r2SCAN predicts that cubic PaRh3B (Pm-3m, cubic) has a total magnetic moment of 0.91 μB per formula unit. r2SCAN gives rhombohedral Na3Np3SnS8 (R-3m, rhombohedral) a net moment per formula unit of 11.53 μB. r2SCAN predicts that cubic HfTaRu2 (Fm-3m, cubic) has a total spin moment of 0.31 μB per formula unit. HSE06 predicts that Mg2CoPtCu4 (I4/mmm) (remark: not the ground state) has a magnetic moment of 1.98 μB/formula unit.